Computed values

cubic CsF(100)/hexagonal InN(11-20); r²SCAN+rVV10 with HSE06 band edges; valence band offset ΔEv (positive if lower in InN): -4.05 eV; conduction band offset ΔEc (positive if lower in InN): 2.62 eV
orthorhombic Ba2ZnSb2(011)/rhombohedral CaGa2As2(11-20); r²SCAN+rVV10 with HSE06 band edges; valence band offset ΔEv (positive if lower in CaGa2As2): -0.37 eV; conduction band offset ΔEc (positive if lower in CaGa2As2): -0.15 eV